DFT results

1. Gd2Zn(SO4)2(TeO3)2 [P-1]: DFT-r2SCAN C11 107 GPa, C12 23.3 GPa, C13 40.0 GPa, C22 100 GPa, C23 35.5 GPa, C33 78.6 GPa
2. hexagonal PtBaSb [P-6m2]: r2SCAN+rVV10 C11 128 GPa, C12 86.2 GPa, C13 37.0 GPa, C33 75.6 GPa, C44 26.5 GPa
3. triclinic SrH4P2O6 [P-1]: r2SCAN+rVV10 C45 -2.7 GPa, C46 0.2 GPa, C56 -0.8 GPa
4. orthorhombic CoZrSi [Pnma]: DFT-r2SCAN C44 125 GPa, C55 107 GPa, C66 116 GPa
5. monoclinic AuPtSr5 [P21/m]: DFT-r2SCAN C46 -4.1 GPa
6. tetragonal ordered Ba0.5Sr0.5CuSeF [P4mm]: DFT-r2SCAN C11 120 GPa, C12 28.8 GPa, C13 48.2 GPa, C33 81.4 GPa, C44 11.6 GPa, C66 21.2 GPa
7. rhombohedral Cu2NiMg4 [R-3m]: DFT-r2SCAN C11 110 GPa, C12 55.7 GPa, C13 41.3 GPa, C33 100 GPa, C44 33.4 GPa, C14 -3.7 GPa
8. cubic ScYF6 [Fm-3m]: DFT-r2SCAN C11 230 GPa, C12 15.4 GPa, C44 13.3 GPa
9. tetragonal Nb4Ta3Ti [P4/mmm]: DFT-r2SCAN C11 219 GPa, C12 145 GPa, C13 140 GPa, C33 233 GPa, C44 33.0 GPa, C66 47.2 GPa
10. triclinic C14H20O2 [P-1]: r2SCAN+rVV10 C24 7.1 GPa, C25 5.5 GPa, C26 8.8 GPa, C34 6.0 GPa, C35 6.7 GPa, C36 5.0 GPa
11. monoclinic Zn3Pd2Sc2 [C2/m]: DFT-r2SCAN C44 61.1 GPa, C55 46.1 GPa, C66 21.9 GPa, C15 -5.1 GPa, C25 4.3 GPa, C35 16.9 GPa
12. orthorhombic PdNiZr2 [Amm2]: DFT-r2SCAN C11 210 GPa, C12 136 GPa, C13 124 GPa, C22 184 GPa, C23 104 GPa, C33 219 GPa
13. full-Heusler VFe2Si: DFT-r2SCAN C11 351 GPa, C12 138 GPa, C44 151 GPa
14. Pd2IrTe4 [C2/m]: DFT-r2SCAN (remark: elastically unstable) C46 -19.9 GPa
15. orthorhombic Pt2B [Fddd]: DFT-r2SCAN C44 13.3 GPa, C55 21.2 GPa, C66 147 GPa
16. rhombohedral Ga4CdAs4Se [R3m]: DFT-r2SCAN C11 124 GPa, C12 39.0 GPa, C13 33.9 GPa, C33 143 GPa, C44 31.9 GPa, C14 -10.2 GPa